[r2SCAN] BaPdPO6 [P312]: cell volume V = 121.7 Å³, number of atoms in the cell = 9
[PBEsol] CaGaGeH [P3m1]: unit cell volume = 67.84 Å³, number of formula units Z = 1, volume per atom = 16.96 Å³
[LDA] Sc3In5BAl3N12 [P31m]: unit cell volume = 301.7 Å³, number of formula units Z = 1
[r²SCAN+rVV10] PbSe2 [I4/mcm]: conventional cell volume (Z = 4) = 321.0 Å³, volume per atom = 26.75 Å³